Calculated properties

Calculations on HgPdTeO6 (P-31c) with DFT (r2SCAN) yield a Vzz at the Te nucleus of 6.26 ×10²¹ V/m², an EFG asymmetry parameter η at the Te site of 0.00, a Vzz at the O nucleus of -14.4 ×10²¹ V/m², an EFG asymmetry parameter η at the O site of 0.28, an abs(CQ) for O of 8.92 MHz and a highest O NQR frequency of 2.64 MHz.
With DFT (r2SCAN), we obtain for PdAuGe2 (P21/m) a Vzz at the Pd nucleus of 2.57 ×10²¹ V/m², an EFG asymmetry parameter η at the Pd site of 0.55, an abs(CQ) for Pd of 40.9 MHz and a highest Pd NQR frequency of 11.7 MHz.
With DFT (r2SCAN), we obtain for La2Pt8Sb (Amm2) a Vzz at the La nucleus of -7.05 ×10²¹ V/m², an EFG asymmetry parameter η at the La site of 0.55, an abs(CQ) for La of 35.1 MHz, a highest La NQR frequency of 7.29 MHz, a Vzz at the Sb nucleus of 7.66 ×10²¹ V/m² and an EFG asymmetry parameter η at the Sb site of 0.58.
Calculations on KAgFeCl5 (C2/c) with r2SCAN+U+rVV10 yield a Vzz at the Fe nucleus of -1.25 ×10²¹ V/m² and an EFG asymmetry parameter η at the Fe site of 0.41.
Calculations on Hf3Zn2Al (P4/mmm) with DFT (r2SCAN) yield a Vzz at the Zn nucleus of -1.89 ×10²¹ V/m², an EFG asymmetry parameter η at the Zn site of 0.00, an abs(CQ) for Zn of 5.56 MHz, a highest Zn NQR frequency of 1.67 MHz, a Vzz at the Al nucleus of -2.16 ×10²¹ V/m² and an EFG asymmetry parameter η at the Al site of 0.00.
Calculations on In(O2)F4 (C2/m) with r2SCAN+rVV10 yield a Vzz at the In nucleus of 2.40 ×10²¹ V/m², an EFG asymmetry parameter η at the In site of 0.36, an abs(CQ) for In of 44.7 MHz, a highest In NQR frequency of 7.38 MHz, a Vzz at the O nucleus of -15.4 ×10²¹ V/m² and an EFG asymmetry parameter η at the O site of 0.11.
Calculations on Ba2Mg2CuP3 (P63/mmc) with DFT (r2SCAN) yield a Vzz at the Ba nucleus of -7.07 ×10²¹ V/m², an EFG asymmetry parameter η at the Ba site of 0.00, an abs(CQ) for Ba of 40.3 MHz, a highest Ba NQR frequency of 20.2 MHz, a Vzz at the Mg nucleus of 0.26 ×10²¹ V/m² and an EFG asymmetry parameter η at the Mg site of 0.00.
With DFT (r2SCAN), we obtain for TlHIF7 (P-1) a Vzz at the Tl nucleus of 4.76 ×10²¹ V/m², an EFG asymmetry parameter η at the Tl site of 0.85, a Vzz at the H nucleus of 1.41 ×10²¹ V/m², an EFG asymmetry parameter η at the H site of 0.01, an abs(CQ) for H of 0.097 MHz and a highest H NQR frequency of 0.073 MHz.
Calculations on ordered ScSb0.8As0.2 (I4/mmm) with DFT (r2SCAN) yield a Vzz at the As nucleus of -4.94 ×10²¹ V/m², an EFG asymmetry parameter η at the As site of 0.00, an abs(CQ) for As of 37.1 MHz and a highest As NQR frequency of 18.6 MHz.
With DFT (r2SCAN), we obtain for Zr4RhCu (P4/mmm) a Vzz at the Rh nucleus of -3.15 ×10²¹ V/m², an EFG asymmetry parameter η at the Rh site of 0.00, a Vzz at the Cu nucleus of -4.08 ×10²¹ V/m², an EFG asymmetry parameter η at the Cu site of 0.00, an abs(CQ) for Cu of 21.7 MHz and a highest Cu NQR frequency of 10.9 MHz.
Calculations on YZrCu4Si4 (P4/mmm) with DFT (r2SCAN) yield a Vzz at the Y nucleus of 2.79 ×10²¹ V/m², an EFG asymmetry parameter η at the Y site of 0.00, a Vzz at the Zr nucleus of 0.19 ×10²¹ V/m², an EFG asymmetry parameter η at the Zr site of 0.00, an abs(CQ) for Zr of 0.824 MHz and a highest Zr NQR frequency of 0.247 MHz.
Calculations on KZnAs (P63/mmc) with r2SCAN+rVV10 yield a Vzz at the K nucleus of -1.35 ×10²¹ V/m², an EFG asymmetry parameter η at the K site of 0.00, an abs(CQ) for K of 1.96 MHz, a highest K NQR frequency of 0.982 MHz, a Vzz at the Zn nucleus of 12.7 ×10²¹ V/m² and an EFG asymmetry parameter η at the Zn site of 0.00.
Calculations on Hf4BN2 (Cmcm) with DFT (r2SCAN) yield a Vzz at the B nucleus of -0.85 ×10²¹ V/m², an EFG asymmetry parameter η at the B site of 0.99, an abs(CQ) for B of 0.838 MHz, a highest B NQR frequency of 0.482 MHz, a Vzz at the N nucleus of -1.01 ×10²¹ V/m² and an EFG asymmetry parameter η at the N site of 0.36.
With DFT (r2SCAN), we obtain for Ti5CSb3 (P63/mcm) a Vzz at the C nucleus of -0.41 ×10²¹ V/m², an EFG asymmetry parameter η at the C site of 0.00, a Vzz at the Sb nucleus of -18.2 ×10²¹ V/m², an EFG asymmetry parameter η at the Sb site of 0.76, an abs(CQ) for Sb of 239 MHz and a highest Sb NQR frequency of 65.7 MHz.
With DFT (r2SCAN), we obtain for Y2RhAu (P4/mmm) a Vzz at the Y nucleus of -1.07 ×10²¹ V/m², an EFG asymmetry parameter η at the Y site of 0.81, a Vzz at the Rh nucleus of -1.84 ×10²¹ V/m² and an EFG asymmetry parameter η at the Rh site of 0.00.
With r2SCAN+rVV10, we obtain for Fr4RhO4 (C2/m) a Vzz at the Rh nucleus of 11.8 ×10²¹ V/m², an EFG asymmetry parameter η at the Rh site of 0.04, a Vzz at the O nucleus of -6.94 ×10²¹ V/m², an EFG asymmetry parameter η at the O site of 0.06, an abs(CQ) for O of 4.30 MHz and a highest O NQR frequency of 1.29 MHz.
Calculations on FeNi2P (Pnma) with DFT (r2SCAN) yield a Vzz at the Fe nucleus of -5.39 ×10²¹ V/m², an EFG asymmetry parameter η at the Fe site of 0.28, a Vzz at the Ni nucleus of -2.97 ×10²¹ V/m², an EFG asymmetry parameter η at the Ni site of 0.41, an abs(CQ) for Ni of 11.7 MHz and a highest Ni NQR frequency of 5.99 MHz.
With r2SCAN+rVV10, we obtain for As2S5 (C2/c) a Vzz at the As nucleus of -16.7 ×10²¹ V/m², an EFG asymmetry parameter η at the As site of 0.17, an abs(CQ) for As of 126 MHz and a highest As NQR frequency of 63.1 MHz.
With DFT (r2SCAN), we obtain for CaRh2Zn2B (P4/mmm) a Vzz at the Zn nucleus of -5.87 ×10²¹ V/m², an EFG asymmetry parameter η at the Zn site of 0.00, an abs(CQ) for Zn of 17.3 MHz, a highest Zn NQR frequency of 5.19 MHz, a Vzz at the B nucleus of 1.71 ×10²¹ V/m² and an EFG asymmetry parameter η at the B site of 0.00.
Calculations on Rh3InAl2 (P4/mmm) with DFT (r2SCAN) yield a Vzz at the In nucleus of -5.25 ×10²¹ V/m², an EFG asymmetry parameter η at the In site of 0.00, an abs(CQ) for In of 98.0 MHz, a highest In NQR frequency of 16.3 MHz, a Vzz at the Al nucleus of -0.09 ×10²¹ V/m² and an EFG asymmetry parameter η at the Al site of 0.00.
With DFT (r2SCAN), we obtain for HfSn(BO3)2 (R-3) a Vzz at the Hf nucleus of -3.65 ×10²¹ V/m², an EFG asymmetry parameter η at the Hf site of 0.00, an abs(CQ) for Hf of 297 MHz, a highest Hf NQR frequency of 63.7 MHz, a Vzz at the Sn nucleus of -2.49 ×10²¹ V/m² and an EFG asymmetry parameter η at the Sn site of 0.00.
With DFT (r2SCAN), we obtain for Sc6CuSn2 (P-62m) a Vzz at the Cu nucleus of 5.03 ×10²¹ V/m², an EFG asymmetry parameter η at the Cu site of 0.00, an abs(CQ) for Cu of 26.8 MHz, a highest Cu NQR frequency of 13.4 MHz, a Vzz at the Sn nucleus of 11.6 ×10²¹ V/m² and an EFG asymmetry parameter η at the Sn site of 0.00.
Calculations on Cs2PbBr3F (Immm) with r2SCAN+rVV10 yield a Vzz at the Cs nucleus of 2.68 ×10²¹ V/m², an EFG asymmetry parameter η at the Cs site of 0.57, an abs(CQ) for Cs of 0.222 MHz, a highest Cs NQR frequency of 0.046 MHz, a Vzz at the Pb nucleus of -4.22 ×10²¹ V/m² and an EFG asymmetry parameter η at the Pb site of 0.56.
With DFT (r2SCAN), we obtain for ordered YSn0.5Si0.5 (Amm2) a Vzz at the Sn nucleus of -14.3 ×10²¹ V/m², an EFG asymmetry parameter η at the Sn site of 0.35, a Vzz at the Si nucleus of -2.97 ×10²¹ V/m² and an EFG asymmetry parameter η at the Si site of 0.05.
Calculations on CsKVBr6 (Cm) with r2SCAN+U+rVV10 yield a Vzz at the Cs nucleus of 3.59 ×10²¹ V/m², an EFG asymmetry parameter η at the Cs site of 0.66, an abs(CQ) for Cs of 0.298 MHz, a highest Cs NQR frequency of 0.061 MHz, a Vzz at the K nucleus of 0.33 ×10²¹ V/m² and an EFG asymmetry parameter η at the K site of 0.88.
With DFT (r2SCAN), we obtain for Ca3Mg2Cu4 (C2/m) a Vzz at the Mg nucleus of 2.23 ×10²¹ V/m², an EFG asymmetry parameter η at the Mg site of 0.15, an abs(CQ) for Mg of 10.7 MHz and a highest Mg NQR frequency of 3.20 MHz.
Calculations on Sr2Ag3Sn (Cm) with DFT (r2SCAN) yield a Vzz at the Sn nucleus of 6.81 ×10²¹ V/m² and an EFG asymmetry parameter η at the Sn site of 0.13.
With r2SCAN+rVV10, we obtain for C5H8Cl3GaN2 (C2/c) a Vzz at the Ga nucleus of -7.77 ×10²¹ V/m², an EFG asymmetry parameter η at the Ga site of 0.27, an abs(CQ) for Ga of 32.1 MHz and a highest Ga NQR frequency of 16.2 MHz.
Calculations on Sr2InAlO5 (Cmc21) with DFT (r2SCAN) yield a Vzz at the In nucleus of 4.23 ×10²¹ V/m², an EFG asymmetry parameter η at the In site of 0.90, an abs(CQ) for In of 78.9 MHz, a highest In NQR frequency of 12.2 MHz, a Vzz at the Al nucleus of 2.35 ×10²¹ V/m² and an EFG asymmetry parameter η at the Al site of 0.45.
Calculations on ScMg3Pd2 (Fd-3m) with DFT (r2SCAN) yield a Vzz at the Sc nucleus of -2.17 ×10²¹ V/m², an EFG asymmetry parameter η at the Sc site of 0.00, an abs(CQ) for Sc of 11.5 MHz, a highest Sc NQR frequency of 2.47 MHz, a Vzz at the Mg nucleus of -1.70 ×10²¹ V/m² and an EFG asymmetry parameter η at the Mg site of 0.39.
With DFT (r2SCAN), we obtain for VAl (Pmma) a Vzz at the V nucleus of 0.84 ×10²¹ V/m², an EFG asymmetry parameter η at the V site of 0.32, an abs(CQ) for V of 1.05 MHz, a highest V NQR frequency of 0.224 MHz, a Vzz at the Al nucleus of -1.25 ×10²¹ V/m² and an EFG asymmetry parameter η at the Al site of 0.50.
With r2SCAN+rVV10, we obtain for MoTe2 (Cmce) a Vzz at the Mo nucleus of -7.09 ×10²¹ V/m², an EFG asymmetry parameter η at the Mo site of 0.04, an abs(CQ) for Mo of 3.77 MHz and a highest Mo NQR frequency of 1.13 MHz.